DFT results

Within r²SCAN+rVV10 with HSE06 band edges, cubic PbSe(111)/hexagonal AcCl3(10-10) is found to have a valence-band offset (PbSe minus AcCl3) of 3.55 eV and a conduction-band offset (PbSe minus AcCl3) of -2.41 eV.

tetragonal CuInSe2(101)/tetragonal CdGeAs2(101), lattice match 2 was studied in r²SCAN+rVV10 with dielectric-dependent hybrid r²SCAN band edges (remark: this method missed its lab check), where its valence-band offset (CuInSe2 minus CdGeAs2) equals -0.58 eV and its conduction-band offset (CuInSe2 minus CdGeAs2) equals -0.26 eV.